crystal & space group & case & functional & remark & result \\
\hline
In2Ga4SeS5 & #8 & +3.6% shear strain between [010] and [100] & rev-vdW-DF2 & - & conduction-band effective mass 0.15 mₑ \\
Sr2Sn2Bi & #127 & - & r2SCAN+rVV10 & - & ε2 at 0.5 eV excluding the intraband (Drude) term 18; ε2 at 0.75 eV excluding the intraband (Drude) term 17; ε2 at 1 eV excluding the intraband (Drude) term 22; ε2 at 1.25 eV excluding the intraband (Drude) term 29; ε2 at 1.5 eV excluding the intraband (Drude) term 32; ε2 at 2 eV excluding the intraband (Drude) term 20 \\
GeWO4 & #52 & - & r2SCANh & - & atomic volume 13.1 Å³/atom \\
SrZnOS & #61 & - & HSE06 & - & computed minimum direct band gap 3.78 eV; computed Eg (with SOC) 3.77 eV \\
Ni5Ga & Cmmm & - & r2SCAN & - & modulus of elasticity in shear 90.8 GPa; elastic modulus 237 GPa; Poisson's ratio (μ) 0.31; crystallographic density Dx 9.24 g cm⁻³; bulk modulus −V(∂P/∂V) 206 GPa; universal anisotropy factor AU 1.1 \\
LiYPb2 & #123 & - & r2SCAN & - & ε2 at 3 eV excluding the intraband (Drude) term 11; ε2 at 5 eV excluding the intraband (Drude) term 9.0 \\
Sr2MgZnBi4 & #119 & - & HSE06 & doubtful: the gap is so narrow that the bands may be crossed or inverted & computed bandgap energy 0.14 eV \\
chalcopyrite AgGaSe2 & I-42d & - & r2SCAN & - & frequency of the strongest IR mode 237 cm⁻¹; intensity of the strongest IR band 377 km/mol; sum of IR intensities 668 km/mol; highest longitudinal-optic (LO) polar mode frequency 263 cm⁻¹ \\
amorphous Zn33In29Ga28Si10 oxide & - & - & r2SCAN with HSE06's shift & a learned potential made the glass & n at 633 nm 1.961 \\
Ba3NiSb2O9 & P63/mmc & at 600 K & r2SCAN+U & - & κL 1.4 W/m-K; lattice thermal conductivity without isotope scattering 1.4 W/m-K; phonon thermal conductivity for a grain size of 100 nm 1.3 W/m-K; phonon thermal diffusivity Dph 0.50 mm²/s; isochoric heat capacity per unit volume 2.73 MJ/(m³ K); heat-capacity-weighted anharmonic phonon linewidth as a percentage of frequency 7.1 \\
Nb8V2Mo & C2/m & (110) surface, 8.7 Å film & r2SCAN+D3(BJ) & - & N(E) within ~0.2 eV of EF 1.175 states/eV per atom \\
Ni3Sn4 & #12 & dilute limit of Sb doping & r2SCAN & it replaces Sn; with a chemical potential of 0.0 eV for the replaced atom & heat of solution ΔH_sol from the pure element -0.04 eV \\